Calculations on Sc2AuTl (#123) with r2SCAN meta-GGA yield a cell volume per atom of 21.2 Å³ per atom. Calculations on IrPtSi2 (#26) with r2SCAN meta-GGA yield a DOS at the Fermi level (SOC included) of 0.13 per eV per atom and a spin-orbit-corrected cohesive energy E_coh of 5.96 eV/atom. With r2SCAN meta-GGA, we obtain for AcBiPa2O8 (#47) an electron band mass of 1.50 m₀. With HSE06 hybrid DFT, we obtain for a silicon vacancy defect (VSi) in disilicon dinitride oxide (#36) (remark: a lower state of v_Si(+1) may be missing; v_Si can rearrange into a lower defect) a defect magnetic moment μ in the q = +1 state of 1 Bohr magnetons. Calculations on potassium cobalt trifluoride (#123) (+1.5% uniaxial strain along [001], other dimensions held) with HSE06 hybrid DFT yield a magnetization M of 0.00 μB/atom. With r2SCAN meta-GGA, we obtain for silver indium diselenide (#156) a formation energy per atom of -0.44 eV/atom. As measured, AgInSe2 (I-42d) has a formation enthalpy of -241.8 kJ/mol, or -0.6265 eV/atom. Calculations on KVSbI6 (P312) with r2SCAN+U+rVV10 yield an electron effective mass in the ab plane of 1.4 m₀ and a m_e*[001] of 0.84 m₀. With r2SCAN+rVV10, we obtain for Tl2SnTeO6 (#163) a per-atom electron population of the occupied O(2p) states of 5.0 and a DOS-weighted average of E − E_VBM over occupied O 2p states of -3.37 eV. With r2SCAN with HSE06 band edges, we obtain for carbon on the oxygen site (CO) in LaNb7O12 (#14) (site 2c at 0 0 0.5, in the growth that favours it most) (remark: further charges may be stable) a formation energy with the Fermi level at midgap of 2.04 eV. Calculations on the PtSn(10-10)/AlInP2(112) [zincblende (110)] contact with r2SCAN+rVV10 with HSE06 band edges (remark: this method failed a lab check: a barrier's change between two metals on one substrate) yield an n-type Schottky barrier height of 1.50 eV and a p-type Schottky barrier height of 0.690 eV. With WC, we obtain for Ti2Sn3C5 (P3m1) (remark: doubtful: it includes the strain energy of another functional's geometry) a formation energy per atom of 0.38 eV/atom. Calculations on Y11Rh4Zn9 (#65) with r2SCAN meta-GGA yield an intraband plasma frequency of 2.71 eV, a root mean square (RMS) electron velocity on the Fermi surface of 3.25 ×10⁵ m/s, a ρ_0λ product of 24.0 ×10⁻¹⁶ Ω m², a minimum unscreened plasma frequency of 1.78 eV, a Drude plasma energy (maximum over directions) of 3.82 eV and a ρ_0λ along the best axis of 13.5 ×10⁻¹⁶ Ω m². Calculations on ZnZrNb2O8 (#3) with HSE06 hybrid DFT yield a calculated band gap E_g of 4.86 eV. Calculations on MgS(100) with a SrO(100) overlayer with r2SCAN+rVV10 with HSE06 band edges yield a valence band step from MgS to SrO of -1.99 eV and a conduction band step from MgS to SrO of -1.05 eV. With DFT (PBEsol), we obtain for SrAg2PbS4 (I-42m) (+1.5% uniaxial strain along [100], other dimensions held) a wavenumber of the lowest-lying optical phonon at the Brillouin zone centre (negative if imaginary) of 56.21 cm^-1. With r2SCAN meta-GGA, we obtain for WRuIr2O8 (#35) (+2% uniaxial strain along [100]) an electronic DOS in a window of about ±0.4 eV centered on the Fermi energy of 0.439 states/eV per atom.